formula & symmetry & functional & result \\
\hline
BaGa2Pt2Sc & P-3m1, no. 164 & DFT-r2SCAN & imaginary part of the interband dielectric function at 0.5 eV 65; imaginary part of the interband dielectric function at 0.75 eV 30; imaginary part of the interband dielectric function at 1 eV 21; imaginary part of the interband dielectric function at 1.25 eV 14; imaginary part of the interband dielectric function at 1.5 eV 15; imaginary part of the interband dielectric function at 2 eV 12 \\
S5SbSc6 & C2/m, no. 12 & DFT-r2SCAN & imaginary part of the interband dielectric function at 0.5 eV 50; imaginary part of the interband dielectric function at 0.75 eV 36; imaginary part of the interband dielectric function at 1 eV 16; imaginary part of the interband dielectric function at 1.25 eV 8.3; imaginary part of the interband dielectric function at 1.5 eV 5.6; imaginary part of the interband dielectric function at 2 eV 3.9 \\
Ge2PdZr2 & P4/mbm, no. 127 & DFT-r2SCAN & imaginary part of the interband dielectric function at 3 eV 15; imaginary part of the interband dielectric function at 5 eV 11 \\
Al5MgY6 & Cmmm, no. 65 & DFT-r2SCAN & imaginary part of the interband dielectric function at 0.5 eV 10; imaginary part of the interband dielectric function at 0.75 eV 7.8; imaginary part of the interband dielectric function at 1 eV 13; imaginary part of the interband dielectric function at 1.25 eV 26; imaginary part of the interband dielectric function at 1.5 eV 39; imaginary part of the interband dielectric function at 2 eV 29 \\
LuAlB4 & Pbam & DFT-r2SCAN & imaginary part of the interband dielectric function at 0.5 eV 79; imaginary part of the interband dielectric function at 0.75 eV 45; imaginary part of the interband dielectric function at 1 eV 25; imaginary part of the interband dielectric function at 1.25 eV 18; imaginary part of the interband dielectric function at 1.5 eV 14; imaginary part of the interband dielectric function at 2 eV 9.6 \\
AuCHfTi2 & P4/mmm, no. 123 & DFT-r2SCAN & imaginary part of the interband dielectric function at 3 eV 12; imaginary part of the interband dielectric function at 5 eV 8.5 \\
CaPt4Zn4 & P42/nmc & DFT-r2SCAN & imaginary part of the interband dielectric function at 3 eV 11; imaginary part of the interband dielectric function at 5 eV 6.1 \\
AgPd2W & P4/mmm, no. 123 & DFT-r2SCAN & imaginary part of the interband dielectric function at 0.5 eV 79; imaginary part of the interband dielectric function at 0.75 eV 47; imaginary part of the interband dielectric function at 1 eV 36; imaginary part of the interband dielectric function at 1.25 eV 28; imaginary part of the interband dielectric function at 1.5 eV 25; imaginary part of the interband dielectric function at 2 eV 19 \\
Au6Ca4Pd7 & Im-3m, no. 229 & DFT-r2SCAN & imaginary part of the interband dielectric function at 0.5 eV 79; imaginary part of the interband dielectric function at 0.75 eV 34; imaginary part of the interband dielectric function at 1 eV 22; imaginary part of the interband dielectric function at 1.25 eV 16; imaginary part of the interband dielectric function at 1.5 eV 15; imaginary part of the interband dielectric function at 2 eV 12 \\
Ir4La3Zr7 & C2/m, no. 12 & DFT-r2SCAN & imaginary part of the interband dielectric function at 0.5 eV 88; imaginary part of the interband dielectric function at 0.75 eV 56; imaginary part of the interband dielectric function at 1 eV 44; imaginary part of the interband dielectric function at 1.25 eV 33; imaginary part of the interband dielectric function at 1.5 eV 27; imaginary part of the interband dielectric function at 2 eV 20 \\
Ir3Rh3V2 & Pmmm, no. 47 & DFT-r2SCAN & imaginary part of the interband dielectric function at 3 eV 23; imaginary part of the interband dielectric function at 5 eV 7.6 \\
MnP2SrTc & I-4m2, no. 119 & DFT-r2SCAN & imaginary part of the interband dielectric function at 0.5 eV 19; imaginary part of the interband dielectric function at 0.75 eV 18; imaginary part of the interband dielectric function at 1 eV 19; imaginary part of the interband dielectric function at 1.25 eV 17; imaginary part of the interband dielectric function at 1.5 eV 18; imaginary part of the interband dielectric function at 2 eV 15 \\
Ag2Mg5Ni & Pbam, no. 55 & DFT-r2SCAN & imaginary part of the interband dielectric function at 0.5 eV 61; imaginary part of the interband dielectric function at 0.75 eV 31; imaginary part of the interband dielectric function at 1 eV 28; imaginary part of the interband dielectric function at 1.25 eV 31; imaginary part of the interband dielectric function at 1.5 eV 31; imaginary part of the interband dielectric function at 2 eV 17 \\
LaAg2SnGe & I4mm & DFT-r2SCAN & imaginary part of the interband dielectric function at 3 eV 14; imaginary part of the interband dielectric function at 5 eV 8.8 \\
CaZn6Ge2 & P4/mmm & DFT-r2SCAN & imaginary part of the interband dielectric function at 0.5 eV 34; imaginary part of the interband dielectric function at 0.75 eV 24; imaginary part of the interband dielectric function at 1 eV 27; imaginary part of the interband dielectric function at 1.25 eV 39; imaginary part of the interband dielectric function at 1.5 eV 38; imaginary part of the interband dielectric function at 2 eV 26 \\
alpha-GeN2Sr2 & - & DFT-r2SCAN & imaginary part of the interband dielectric function at 3 eV 4.5; imaginary part of the interband dielectric function at 5 eV 5.1 \\
Cu2SiTe4 & I-42m, no. 121 & r2SCAN+rVV10 & imaginary part of the interband dielectric function at 0.5 eV 58; imaginary part of the interband dielectric function at 0.75 eV 24; imaginary part of the interband dielectric function at 1 eV 14; imaginary part of the interband dielectric function at 1.25 eV 6.3; imaginary part of the interband dielectric function at 1.5 eV 2.5; imaginary part of the interband dielectric function at 2 eV 2.3 \\
Ni9IrGa2 & P4/mmm & DFT-r2SCAN & imaginary part of the interband dielectric function at 3 eV 11; imaginary part of the interband dielectric function at 5 eV 6.0 \\
FeV3 & P4/mmm, no. 123 & DFT-r2SCAN & imaginary part of the interband dielectric function at 3 eV 24; imaginary part of the interband dielectric function at 5 eV 9.2 \\
CuLa6Zn5 & Immm, no. 71 & DFT-r2SCAN & imaginary part of the interband dielectric function at 0.5 eV 44; imaginary part of the interband dielectric function at 0.75 eV 27; imaginary part of the interband dielectric function at 1 eV 26; imaginary part of the interband dielectric function at 1.25 eV 31; imaginary part of the interband dielectric function at 1.5 eV 28; imaginary part of the interband dielectric function at 2 eV 21 \\
Ir7La3Zn2 & R-3m, no. 166 & DFT-r2SCAN & imaginary part of the interband dielectric function at 0.5 eV 93; imaginary part of the interband dielectric function at 0.75 eV 70; imaginary part of the interband dielectric function at 1 eV 53; imaginary part of the interband dielectric function at 1.25 eV 48; imaginary part of the interband dielectric function at 1.5 eV 44; imaginary part of the interband dielectric function at 2 eV 26 \\
Hf2P3Y & P-3m1, no. 164 & DFT-r2SCAN & imaginary part of the interband dielectric function at 3 eV 9.6; imaginary part of the interband dielectric function at 5 eV 9.8 \\
CaS8Zr4 & R-3m, no. 166 & DFT-r2SCAN & imaginary part of the interband dielectric function at 0.5 eV 7.1; imaginary part of the interband dielectric function at 0.75 eV 1.1; imaginary part of the interband dielectric function at 1 eV 0.21; imaginary part of the interband dielectric function at 1.25 eV 0.05; imaginary part of the interband dielectric function at 1.5 eV 0.07; imaginary part of the interband dielectric function at 2 eV 0.13 \\
Ca3CuGa3Si2 & P-62m, no. 189 & DFT-r2SCAN & imaginary part of the interband dielectric function at 3 eV 15; imaginary part of the interband dielectric function at 5 eV 5.9 \\